Computed values

Crystal; Symmetry; Functional; Result
Fe4Pt5Cu; P4/mmm; r2SCAN + SOC; "MAE density 7.94 MJ/m³; MCA energy 1.7 meV per magnetic atom; anisotropy field 16 T; magnetic hardness parameter √(K/(μ₀M_s²)) 2.60; theoretical limit of the magnetic energy product (BH)_max 293 kJ/m³; spin contribution to the magnetization 1.21 T"
Co4Ir; Imma; r2SCAN + SOC; "MAE density 5.69 MJ/m³; MCA energy 0.52 meV per magnetic atom; anisotropy field 8.5 T; magnetic hardness parameter √(K/(μ₀M_s²)) 1.60; theoretical limit of the magnetic energy product (BH)_max 559 kJ/m³; spin contribution to the magnetization 1.68 T"
Ta3CrGa2C2; P3m1; r2SCAN + SOC; "MAE density -1.88 MJ/m³; MCA energy -1.3 meV per magnetic atom"
CsMnAcBr6; P-31c; r2SCAN + SOC; "MAE density -0.0043 MJ/m³; MCA energy -0.010 meV per magnetic atom; spin contribution to the magnetization 0.16 T"
MnFe2F8; I-42m; r2SCAN + SOC; "MAE density 0.16 MJ/m³; MCA energy 0.042 meV per magnetic atom"
MnBr2Cl2; C2/c; r2SCAN + SOC; "MAE density 0.37 MJ/m³; MCA energy 0.33 meV per magnetic atom"
CrPd5Sb; P4/mmm; r2SCAN + SOC; "MAE density -0.16 MJ/m³; MCA energy -0.12 meV per magnetic atom"
MnFe2PtN; P4/mmm; r2SCAN + SOC; "MAE density -7.73 MJ/m³; MCA energy -0.95 meV per magnetic atom; spin contribution to the magnetization 1.91 T"
C4H6Mn2O6; P21/c; r2SCAN + SOC; "MAE density 0.068 MJ/m³; MCA energy 0.036 meV per magnetic atom"
Co2ZnAl; P4/mmm; r2SCAN + SOC; "MAE density 2.66 MJ/m³; MCA energy 0.39 meV per magnetic atom"
ZrMn2; P63/mmc; r2SCAN + SOC; "MAE density 0.62 MJ/m³; MCA energy 0.097 meV per magnetic atom"
Ca2AgCoN2; Pmmm; r2SCAN + SOC; "MAE density 0.11 MJ/m³; MCA energy 0.068 meV per magnetic atom"